We ran PBEsol on tetragonal Zr5Mn4Ru (space group #123) and found that its calculated electronic band gap is 0.00 eV. When tetragonal MnCr2F8 (space group #121) (at 300 K) is calculated with r²SCAN+U, the κ_L is 4.9 W/m·K, the phonon thermal conductivity of the isotopically pure crystal is 4.9 W/m·K, the lattice thermal conductivity of a polycrystal with 100 nm grains is 4.0 W/m·K, the phononic thermal diffusivity is 1.6 mm²/s, the isochoric volumetric heat capacity is 3.03 MJ/(m³ K) and the mode-heat-capacity-weighted average anharmonic linewidth as a percentage of frequency is 2.2. When rhombohedral SiAsTe3 (space group #148) is calculated with r²SCAN+rVV10, the hole effective mass in the ab plane is 0.47 m0 and the hole mass parallel to the c-axis is 0.62 m0. When RbTlCu2Cl4 (space group I222) is calculated with r²SCAN+rVV10, the number of electrons in occupied 4p states per Rb atom is 6.0, the Rb 4p-band center vs. VBM (occupied states) is -10.39 eV, the number of electrons in occupied 6s states per Tl atom is 1.9, the Tl 6s-band center vs. VBM (occupied states) is -4.38 eV, the number of electrons in occupied 6p states per Tl atom is 0.8 and the number of electrons in occupied 3d states per Cu atom is 9.7. We ran r2SCAN on orthorhombic YAl8 (space group #62) and found that its DOS(E_F) is 0.37 per eV per atom. We ran HSE06 with spin–orbit coupling on mobile holes (h⁺) in α-Zn3(BO3)(PO4) and found that its Seebeck coefficient α for a doping density of 1e+18/cm³ at 600 K is 751 μV K⁻¹, its Seebeck coefficient α for a doping density of 1e+19/cm³ at 600 K is 552 μV K⁻¹, its Seebeck coefficient α for a doping density of 1e+20/cm³ at 600 K is 354 μV K⁻¹ and its Seebeck coefficient α for a doping density of 1e+21/cm³ at 600 K is 160 μV K⁻¹. When the point defect Ru_i in alpha-Al2O3 is calculated with HSE06 (remark: further charges may be stable), the zero-phonon transition energy for hole capture by the q = +1 defect is 5.42 eV, the lattice reorganization energy λ (h⁺ capture, initial q = +1) is 1.71 eV, the avg. phonon energy (h⁺ capture at q = +1) is 81 meV, the lower limit on the Huang–Rhys factor for hole capture by a center of charge +1 is 21.1, the crossing-point barrier for nonradiative multiphonon hole capture by the center in charge state +1 is 2.01 eV and the peak photon energy emitted if hole capture by the +1 charge state is radiative is 3.71 eV. We ran r2SCAN on monoclinic LaSbO4 (space group #15) and found that its stiffness coefficient c46 is -11.3 GPa.